First-principles data

In4K5I9 (I4/mmm, tetragonal) by r2SCAN+rVV10 => ΔE_f -1.15 eV atom⁻¹
MoScNa2O4 (P2/m, monoclinic) by r2SCAN+U shifted to the HSE06 gap => energy at which direct absorption first reaches 1 per micrometre 3.40 eV, computed absorption onset energy minus bandgap 0.14 eV, energy at which direct absorption first reaches 10 per micrometre 3.64 eV, α_dir(589 nm) 0.00 per μm, ideal solar cell efficiency for a 0.5 μm thick absorber with direct absorption only 1.7 %
NaBaCdSb (P-43m) by PBEsol => shear sound speed (polycrystalline) 1.142 km/s, θ_D from elastic constants 121.3 K
ScSe (P63/mmc) by r2SCAN => unscreened Drude plasma frequency ħω_p 2.53 eV, smallest principal Drude plasma energy ħω_p 1.78 eV, lowest volume plasmon energy E_p 2.56 eV, width of the transparent window on the high-energy side of the plasmon 0.00 eV, localised surface plasmon Q factor (−ε_1/ε_2) for 633 nm light 1.1, α_s (opaque sample) 42 %
LaPd5/ZnS(001) interface by r2SCAN => interfacial energy per unit area (γ_int) -0.54 J m⁻²
cubic TbNiSb(110) covered by hexagonal Ta2AlC(0001) by r2SCAN+rVV10 => minimum distance across the interface d_min 2.48 angstrom, interface dipole Δ 1.77 eV
C6H2B2Cl2O4 (P-1, triclinic) by HSE06+D3 => longest C–neighbour distance in the first coordination sphere 1.392 angstrom
ZnCd2Se3 (Imm2, orthorhombic), interstitial H atom, growth conditions most conducive to defect formation by r2SCAN+rVV10 with HSE06 band edges => E_form (E_F at midgap) 1.53 eV
MoFe2B4 (Immm), -1% biaxial strain in the (001) plane by r2SCAN => average DOS within approximately ±0.2 eV of the Fermi level 0.433 states/eV per atom, spin polarization ratio near the Fermi energy -35.05 %, highest spin magnetic moment among all atomic sites 1.344 μB, E_strain 3.273 meV atom⁻¹, average in-plane normal stress (+ tensile, − compressive) -6.353 GPa
PdRhLa2 (Amm2, orthorhombic) by r2SCAN => shear modulus of elasticity 17.8 GPa, modulus of elasticity in tension 49.6 GPa, negative ratio of transverse to axial strain 0.39, mass density 8.24 g cm⁻³, modulus of hydrostatic compression 75.2 GPa, A_U 1.7
SnCu3 (P6_3/mmc, hexagonal), under +2.25% shear between [1-100] and [11-20] by r2SCAN => nearest-neighbor distance averaged over all atoms 2.605 angstrom, d_min(Sn–first shell) 2.716 angstrom, longest Sn–neighbour distance in the first coordination sphere 2.797 angstrom
perovskite NiLuO3 (Pnma, orthorhombic), (101) slab by r2SCAN => surface energy γ 1.77 J m⁻²
monoclinic HfO2, vacancy-mediated Sr diffusion on the Hf sublattice, net charge -6 by r2SCAN (remark: The guest and the vacancy have formal charges of one sign, so they may repel, and be kept together only by the definition; this method missed its lab check) => hopping barrier within the (1 0 0) plane 3.22 eV
TiTl4S4 (P2_1/c, monoclinic) by r2SCAN+rVV10 => electron effective mass 4.70 m_e
Sn2CdHgSr4 (R-3m, rhombohedral) by r2SCAN => volume per atom 32.8 Å3/atom
NiCo2La8 (Cm, monoclinic) by r2SCAN => absolute value of the nuclear quadrupole coupling constant of nickel 33.8 MHz, highest-frequency Ni NQR line 18.2 MHz
Cu2GdO4 (I4_1/a, tetragonal), Br atom occupying an O lattice site, site fraction 1/16 by HSE06 => average DOS within approximately ±0.4 eV of the Fermi level 0.025 states/eV per atom, spin polarization ratio near the Fermi energy 99.16 %, cell spin magnetic moment 33 μB, highest spin magnetic moment among all atomic sites 6.946 μB
Pt3Sn(111) on BaO-terminated cubic perovskite-type BaTiO3(001) by r2SCAN+rVV10 with HSE06 band edges (remark: the interface didn't stay intact) => electron Schottky barrier 1.87 eV
AgY4La (P4/mmm, tetragonal) by HSE06 (remark: without LO-TO splitting) => highest Γ-point phonon frequency 121 1/cm
Pr3Ni6Ga2 (Im-3m) by r2SCAN => mean Bader effective charge Q_B of Pr 1.18 e, mean Bader effective charge Q_B of Ni -0.48 e, mean Bader effective charge Q_B of Ga -0.30 e
B2 MnZn (Pm-3m, cubic), using the TaMn cell parameters by LAK => computed band gap 0.00 eV
InSr3P (C2/m, monoclinic) by r2SCAN+rVV10 => C46 3.0 GPa
ZnBaSiS4 (Fdd2, orthorhombic) by r2SCAN+rVV10 => DOS effective mass m_d* of the conduction band 0.91 m_e, electron effective density of states (Nc) at room temperature 2.2e+19 cm⁻³, energy separation to the next conduction band 0.34 eV, hole effective mass m_h* 1.5 m_e, effective hole mass for density of states calculations 3.7 m_e, effective density of states at the valence band edge at room temperature 1.8e+20 cm⁻³
Al3Ga3Sb2PAs3 (Cm, monoclinic), uniaxially strained by +3% along [100] by HSE06 => volume per atom 24.7 Å3/atom
C14H11N3O2S (P-1, triclinic) by r2SCAN+rVV10 => distance to the convex hull 314 meV atom⁻¹, atomization energy per atom 5.09 eV atom⁻¹, mass density 1.52 g cm⁻³
a-Ge–Te–Se (35 at.% Ge, 31 at.% Te and 34 at.% Se) by r2SCAN with HSE06's shift (remark: a learned potential made the glass) => optical constant n at 1550 nm 3.496
AlGa3P4 (I-42m, tetragonal), (110) slab, GaAlP2-terminated, with Ga2P2 beneath, from the bulk band edges by r2SCAN => surface ionisation energy 5.60 eV
Al3Ni2CoPt2 (R3m, rhombohedral) by vdW-DF-cx (remark: doubtful: it includes the strain energy of another functional's geometry) => ΔE_f -0.61 eV atom⁻¹
Zn5TiZr4 (P4/mmm, tetragonal) by HSE06 (remark: doubtful: it includes the strain energy of another functional's geometry) => ΔE_f -0.26 eV atom⁻¹
Hf3CeO8 (P-1, triclinic), native O interstitial by r2SCAN with HSE06 band edges => ZPL position for electron capture by a center of charge -1 2.24 eV, lattice relaxation energy for electron capture by the -1 charge state 1.37 eV, mean phonon energy E_ph for capture of an electron by the -1 charge state 51 meV, lower-bound Huang-Rhys factor for capture of an electron by the defect with charge -1 26.8, classical energy barrier to non-radiative electron capture by the defect in charge state -1 0.14 eV, E_em (radiative e⁻ capture, initial charge -1) 0.87 eV
Rb2NaAs (P63/mmc), (11-20) surface, 10.8 Å film by r2SCAN => surface ionisation energy 2.58 eV
VS2O8 (C2/m, monoclinic), T = 300 K by r2SCAN+U+rVV10 => median group velocity v_g of the heat carriers in the most thermally resistive direction 1.4 km/s